DFT results

Q: What does r2SCAN meta-GGA give for cubic K1 O3 Ta1 [Pm-3m] (-3% [001] uniaxial strain)?
A: The mass density is 7.122 g cm⁻³, the average nearest-neighbour interatomic distance is 2.136 Å, the shortest O nearest-neighbour distance is 1.938 Å, the longest O bond length in the first coordination shell is 2.008 Å and the mean strain normal to the load axis is 0.486 %.
Measurements on unstrained K1 O3 Ta1 (cubic, Pm-3m) find a density of 7.015 g/cm³ (single crystal).

Q: What does r2SCAN meta-GGA give for K2OsBr6 [I4/mmm]?
A: The mass density is 4.43 g cm⁻³, the energy above the lowest-energy combination of other phases is -41 meV per atom and the cohesive energy is 3.04 eV/atom.

Q: What does r2SCAN meta-GGA give for hexagonal Ge2 Pd3 Sr1 [P6/mmm]?
A: The mass density is 8.11 g cm⁻³, the cohesive energy is 4.30 eV/atom and the density of states at the Fermi level is 0.46 per eV per atom.

Task: estimate the DFT (PBEsol) result for antifluorite Na2S [Fm-3m] (-2% biaxial strain in the (001) plane).
Answer: mass density 1.944 g cm⁻³, average nearest-neighbour interatomic distance 2.788 Å, shortest S nearest-neighbour distance 2.788 Å, longest S bond length in the first coordination shell 2.788 Å and lattice strain perpendicular to the (001) planes 1.251 %
As measured, unstrained Na2S (cubic, Fm-3m) has a density of 1.856 g/cm³ (287 K).

Task: estimate the r2SCAN+U result for monoclinic Ca1 F6 Fe2 [C2/m].
Answer: mass density 3.64 g cm⁻³

Q: What does DFT (PBEsol) give for tetragonal C2 Nb1 Ta1 [P4/mmm]?
A: The mass density is 11.26 g cm⁻³, the average nearest-neighbour interatomic distance is 2.223 Å, the mean Ta–neighbor distance (6 nearest neighbors) is 2.223 Å and the mean Nb–neighbor distance (6 nearest neighbors) is 2.223 Å.

Q: What does r2SCAN meta-GGA give for tetragonal Hf1 N4 Nb2 Zr1 [I-4m2]?
A: The mass density is 9.419 g cm⁻³, the average nearest-neighbour interatomic distance is 2.229 Å, the lattice constant a is 4.488 Å, the unit-cell parameter c is 8.955 Å and the average nearest-neighbor distance at the 6-coordinate Nb site is 2.244 Å.

Q: What does DFT (PBEsol) give for cubic Se1 Te3 [Im-3m]?
A: The mass density is 6.647 g cm⁻³, the average nearest-neighbour interatomic distance is 3.067 Å, the lattice constant a is 6.133 Å, the mean Te–neighbor distance (6 nearest neighbors) is 3.067 Å and the mean Se–neighbor distance (6 nearest neighbors) is 3.067 Å.

Task: estimate the r2SCAN meta-GGA result for FeAsO4 [P3121].
Answer: mass density 3.64 g cm⁻³, energy above the lowest-energy combination of other phases 19 meV per atom and cohesive energy 4.59 eV/atom
Experimentally, FeAsO4 (monoclinic, P21/c) has a density of 4.32 g/cm³ (single crystal, specific gravity).

Q: What does DFT (PBE) give for VS [P-6m2]?
A: The mass density is 5.20 g cm⁻³, the energy above the lowest-energy combination of other phases is 77 meV per atom, the cohesive energy is 5.12 eV/atom and the density of states at the Fermi level is 0.79 per eV per atom.
When VS (phase not stated) is measured, the density is 4.89 g/cm³.

Task: estimate the r2SCAN meta-GGA result for cubic Ru1 Te1 V1 [F-43m].
Answer: mass density 8.40 g cm⁻³, cohesive energy 4.61 eV/atom and density of states at the Fermi level 0.593 per eV per atom

Q: What does r2SCAN meta-GGA give for PtIn [P63/mmc]?
A: The mass density is 12.66 g cm⁻³, the energy above the lowest-energy combination of other phases is -34 meV per atom, the cohesive energy is 4.67 eV/atom and the density of states at the Fermi level is 0.30 per eV per atom.

Task: estimate the r2SCAN meta-GGA result for cubic Cr3 O4 Sr1 [Pm-3n].
Answer: mass density 5.36 g cm⁻³ and cohesive energy 5.15 eV/atom

Task: estimate the r2SCAN+U result for BaCoO2 [P3121].
Answer: mass density 5.63 g cm⁻³ and energy above the lowest-energy combination of other phases -2 meV per atom

Q: What does r2SCAN meta-GGA give for tetragonal Nb4 O6 Sr1 [P4/mmm]?
A: The mass density is 6.52 g cm⁻³, the energy above the lowest-energy combination of other phases is 12 meV per atom, the cohesive energy is 6.69 eV/atom and the density of states at the Fermi level is 0.22 per eV per atom.

Task: estimate the r2SCAN+rVV10 result for rhombohedral O4 Pt1 Si1 Sn3 [R3m].
Answer: mass density 7.78 g cm⁻³, energy above the lowest-energy combination of other phases 48 meV per atom and cohesive energy 5.41 eV/atom

Task: estimate the r2SCAN meta-GGA result for hexagonal O2 Sc2 Se1 [P63/mmc].
Answer: mass density 4.66 g cm⁻³, energy above the lowest-energy combination of other phases 0 meV per atom and cohesive energy 6.48 eV/atom

Task: estimate the r2SCAN+rVV10 result for orthorhombic As1 Tc1 [Pnma].
Answer: mass density 9.48 g cm⁻³, cohesive energy 5.12 eV/atom and density of states at the Fermi level 0.88 per eV per atom

Task: estimate the r2SCAN meta-GGA result for tetragonal Al1 Zr2 [I4/mmm].
Answer: mass density 5.51 g cm⁻³, energy above the lowest-energy combination of other phases 112 meV per atom, cohesive energy 5.28 eV/atom and density of states at the Fermi level 0.49 per eV per atom
In experiments on Al1 Zr2 (phase not stated), the density is 5.654 g/cm³ (X-ray density).

Q: What does HSE06+D3 give for IrO3 [Cmcm]?
A: The mass density is 8.19 g cm⁻³.

Q: What does r2SCAN+rVV10 give for monoclinic Na2 O3 Si1 [Cc]?
A: The mass density is 2.76 g cm⁻³, the energy above the lowest-energy combination of other phases is 51 meV per atom and the cohesive energy is 5.14 eV/atom.
In the lab, Na2 O3 Si1 (Cmc21) shows a density of 2.61 g/cm³ (298 K).

Q: What does r2SCAN+U give for cubic Cl3 W1 [Pm-3m]?
A: The mass density is 4.05 g cm⁻³.

Task: estimate the r2SCAN meta-GGA result for Li2CrMn3As3 [C2/c].
Answer: mass density 4.67 g cm⁻³ and cohesive energy 3.32 eV/atom

Task: estimate the DFT (PBE) result for tetragonal Fe4 Mn1 Si2 V1 [I41/amd].
Answer: mass density 7.28 g cm⁻³, energy above the lowest-energy combination of other phases 10 meV per atom, cohesive energy 5.18 eV/atom and density of states at the Fermi level 0.94 per eV per atom